First-principles data

[DFT (r2SCAN)] MgAgIn in I4mm: density of states at the Fermi level = 0.26 per eV per atom
[DFT (r2SCAN)] tetragonal Mn2ZnGa in I4/mmm, no. 139: density of states at the Fermi level = 0.46 per eV per atom
[DFT (r2SCAN)] SnNb6S8 in P-3: density of states at the Fermi level = 0.14 per eV per atom
[DFT (r2SCAN)] orthorhombic Ba2Rh5B4 in Fmmm, no. 69: density of states at the Fermi level = 0.44 per eV per atom
[DFT (r2SCAN)] orthorhombic YAm4O9 in Imm2, no. 44: density of states at the Fermi level = 0.58 per eV per atom
[DFT (r2SCAN)] tetragonal LaScSi in I4/mmm, no. 139: density of states at the Fermi level = 0.55 per eV per atom
[DFT (r2SCAN)] monoclinic La7Ru4C9 in C2/m, no. 12: density of states at the Fermi level = 0.41 per eV per atom
[DFT (r2SCAN)] cubic YBe13 in Fm-3c, no. 226: density of states at the Fermi level = 0.18 per eV per atom
[DFT (r2SCAN)] orthorhombic TiNb6Au in Amm2, no. 38: density of states at the Fermi level = 0.77 per eV per atom
[DFT (r2SCAN)] triclinic Pd4Pt2Ga in P1, no. 1: density of states at the Fermi level = 0.99 per eV per atom
[DFT (r2SCAN)] orthorhombic Zr2NbRu3 in Cmmm, no. 65: density of states at the Fermi level = 0.61 per eV per atom
[DFT (r2SCAN)] Cu5Ga3 in Cmcm: density of states at the Fermi level = 0.18 per eV per atom